First-principles data

Task: estimate the r2SCAN+U result for BaYFe4O7 in C2, monoclinic.
Answer: electron effective mass 38.00 m_e

Task: estimate the r2SCAN+rVV10 result for Cs7Np3O6Cl12 in I-43d.
Answer: magnetic moment 0.14 μ_B/atom